First-principles data

Compound; Space group; Functional; Result
tetragonal CaZrBi; I4/mmm, No. 139; r2SCAN+rVV10; "interband imaginary permittivity ε″ at 3 eV 11; interband imaginary permittivity ε″ at 5 eV 10"
cubic Sc2IrPt; Fm-3m, No. 225; r2SCAN meta-GGA; "interband imaginary permittivity ε″ at 0.5 eV 94; interband imaginary permittivity ε″ at 0.75 eV 38; interband imaginary permittivity ε″ at 1 eV 18; interband imaginary permittivity ε″ at 1.25 eV 13; interband imaginary permittivity ε″ at 1.5 eV 9.5; interband imaginary permittivity ε″ at 2 eV 6.4"
monoclinic Mg2Cu4Au3; C2/m, No. 12; r2SCAN meta-GGA; "interband imaginary permittivity ε″ at 3 eV 7.7; interband imaginary permittivity ε″ at 5 eV 4.1"
orthorhombic MoNi2Pd; Pmmm, No. 47; r2SCAN meta-GGA; "interband imaginary permittivity ε″ at 3 eV 22; interband imaginary permittivity ε″ at 5 eV 7.2"
orthorhombic La4IrSe3; Cmmm, No. 65; r2SCAN+rVV10; "interband imaginary permittivity ε″ at 0.5 eV 36; interband imaginary permittivity ε″ at 0.75 eV 13; interband imaginary permittivity ε″ at 1 eV 7.0; interband imaginary permittivity ε″ at 1.25 eV 5.1; interband imaginary permittivity ε″ at 1.5 eV 5.5; interband imaginary permittivity ε″ at 2 eV 3.6"
cubic ordered W0.75Mo0.25; Fm-3m, No. 225; r2SCAN meta-GGA; "interband imaginary permittivity ε″ at 0.5 eV 28; interband imaginary permittivity ε″ at 0.75 eV 32; interband imaginary permittivity ε″ at 1 eV 24; interband imaginary permittivity ε″ at 1.25 eV 19; interband imaginary permittivity ε″ at 1.5 eV 21; interband imaginary permittivity ε″ at 2 eV 25"
monoclinic Mg2Ag2Au3; C2/m, No. 12; r2SCAN meta-GGA; "interband imaginary permittivity ε″ at 3 eV 6.2; interband imaginary permittivity ε″ at 5 eV 3.7"
Sr2Mg6RhIr; Fm-3m; r2SCAN meta-GGA; "interband imaginary permittivity ε″ at 3 eV 12; interband imaginary permittivity ε″ at 5 eV 3.6"
hexagonal PdAuGa; P-62m, No. 189; r2SCAN meta-GGA; "interband imaginary permittivity ε″ at 0.5 eV 25; interband imaginary permittivity ε″ at 0.75 eV 25; interband imaginary permittivity ε″ at 1 eV 15; interband imaginary permittivity ε″ at 1.25 eV 22; interband imaginary permittivity ε″ at 1.5 eV 28; interband imaginary permittivity ε″ at 2 eV 26"
orthorhombic Y2InB2; Cmmm, No. 65; r2SCAN meta-GGA; "interband imaginary permittivity ε″ at 3 eV 11; interband imaginary permittivity ε″ at 5 eV 6.6"
YAlGe2; I4/mmm; r2SCAN meta-GGA; "interband imaginary permittivity ε″ at 3 eV 25; interband imaginary permittivity ε″ at 5 eV 11"
cubic WNi4Pd; F-43m, No. 216; r2SCAN meta-GGA; "interband imaginary permittivity ε″ at 0.5 eV 99; interband imaginary permittivity ε″ at 0.75 eV 84; interband imaginary permittivity ε″ at 1 eV 78; interband imaginary permittivity ε″ at 1.25 eV 60; interband imaginary permittivity ε″ at 1.5 eV 47; interband imaginary permittivity ε″ at 2 eV 38"
Y3Pd5; P-62m; r2SCAN meta-GGA; "interband imaginary permittivity ε″ at 0.5 eV 79; interband imaginary permittivity ε″ at 0.75 eV 39; interband imaginary permittivity ε″ at 1 eV 35; interband imaginary permittivity ε″ at 1.25 eV 20; interband imaginary permittivity ε″ at 1.5 eV 17; interband imaginary permittivity ε″ at 2 eV 16"
cubic HfNiSb; F-43m, No. 216; r2SCAN meta-GGA; "interband imaginary permittivity ε″ at 3 eV 15; interband imaginary permittivity ε″ at 5 eV 13"
orthorhombic Zr3IrAl3; Cmcm, No. 63; r2SCAN meta-GGA; "interband imaginary permittivity ε″ at 3 eV 13; interband imaginary permittivity ε″ at 5 eV 9.2"
HfTaTe4; P2/m; r2SCAN+rVV10; "interband imaginary permittivity ε″ at 0.5 eV 15; interband imaginary permittivity ε″ at 0.75 eV 14; interband imaginary permittivity ε″ at 1 eV 18; interband imaginary permittivity ε″ at 1.25 eV 12; interband imaginary permittivity ε″ at 1.5 eV 7.0; interband imaginary permittivity ε″ at 2 eV 4.3"
tetragonal TiNiPd2; P4/mmm, No. 123; r2SCAN meta-GGA; "interband imaginary permittivity ε″ at 3 eV 21; interband imaginary permittivity ε″ at 5 eV 6.4"
orthorhombic TaNbC; Pnma, No. 62; r2SCAN meta-GGA; "interband imaginary permittivity ε″ at 0.5 eV 55; interband imaginary permittivity ε″ at 0.75 eV 44; interband imaginary permittivity ε″ at 1 eV 38; interband imaginary permittivity ε″ at 1.25 eV 32; interband imaginary permittivity ε″ at 1.5 eV 29; interband imaginary permittivity ε″ at 2 eV 23"
tetragonal La2PtZn4Ga3; P-4m2, No. 115; r2SCAN meta-GGA; "interband imaginary permittivity ε″ at 0.5 eV 79; interband imaginary permittivity ε″ at 0.75 eV 46; interband imaginary permittivity ε″ at 1 eV 32; interband imaginary permittivity ε″ at 1.25 eV 28; interband imaginary permittivity ε″ at 1.5 eV 25; interband imaginary permittivity ε″ at 2 eV 22"
orthorhombic NiRh4; Immm, No. 71; r2SCAN meta-GGA; "interband imaginary permittivity ε″ at 3 eV 16; interband imaginary permittivity ε″ at 5 eV 4.3"
Ca3Zr2NbN6; C2/m; r2SCAN meta-GGA; "interband imaginary permittivity ε″ at 3 eV 8.7; interband imaginary permittivity ε″ at 5 eV 3.0"
cubic NbNi4Au; F-43m, No. 216; r2SCAN meta-GGA; "interband imaginary permittivity ε″ at 0.5 eV 97; interband imaginary permittivity ε″ at 0.75 eV 90; interband imaginary permittivity ε″ at 1 eV 56; interband imaginary permittivity ε″ at 1.25 eV 62; interband imaginary permittivity ε″ at 1.5 eV 43; interband imaginary permittivity ε″ at 2 eV 21"
orthorhombic Ca2Ir5Ga4; Fmmm, No. 69; r2SCAN meta-GGA; "interband imaginary permittivity ε″ at 3 eV 9.3; interband imaginary permittivity ε″ at 5 eV 5.8"
Hf2MoCo; P4/mmm; r2SCAN meta-GGA; "interband imaginary permittivity ε″ at 3 eV 18; interband imaginary permittivity ε″ at 5 eV 13"
tetragonal LaYRh2B2N2; P4mm, No. 99; r2SCAN meta-GGA; "interband imaginary permittivity ε″ at 0.5 eV 9.5; interband imaginary permittivity ε″ at 0.75 eV 12; interband imaginary permittivity ε″ at 1 eV 5.3; interband imaginary permittivity ε″ at 1.25 eV 6.4; interband imaginary permittivity ε″ at 1.5 eV 9.6; interband imaginary permittivity ε″ at 2 eV 12"
Fe5CoRh2; I4/mmm; r2SCAN meta-GGA; "interband imaginary permittivity ε″ at 3 eV 22; interband imaginary permittivity ε″ at 5 eV 6.2"
tetragonal NbNi4Ge2; P42/mnm, No. 136; r2SCAN meta-GGA; "interband imaginary permittivity ε″ at 3 eV 12; interband imaginary permittivity ε″ at 5 eV 9.1"
Y5SbSe5; C2/m; r2SCAN+rVV10; "interband imaginary permittivity ε″ at 3 eV 3.6; interband imaginary permittivity ε″ at 5 eV 7.4"
Sc2Ru5AlB2; P4/mbm; r2SCAN meta-GGA; "interband imaginary permittivity ε″ at 0.5 eV 101; interband imaginary permittivity ε″ at 0.75 eV 63; interband imaginary permittivity ε″ at 1 eV 37; interband imaginary permittivity ε″ at 1.25 eV 21; interband imaginary permittivity ε″ at 1.5 eV 14; interband imaginary permittivity ε″ at 2 eV 11"
Zr6AgAu; Pm-3; r2SCAN meta-GGA; "interband imaginary permittivity ε″ at 3 eV 9.9; interband imaginary permittivity ε″ at 5 eV 7.3"
monoclinic Ag2In4Ga; C2/m, No. 12; r2SCAN meta-GGA; "interband imaginary permittivity ε″ at 0.5 eV 112; interband imaginary permittivity ε″ at 0.75 eV 88; interband imaginary permittivity ε″ at 1 eV 76; interband imaginary permittivity ε″ at 1.25 eV 63; interband imaginary permittivity ε″ at 1.5 eV 39; interband imaginary permittivity ε″ at 2 eV 20"
tetragonal LaMgSi; I4/mmm, No. 139; r2SCAN meta-GGA; "interband imaginary permittivity ε″ at 3 eV 17; interband imaginary permittivity ε″ at 5 eV 10"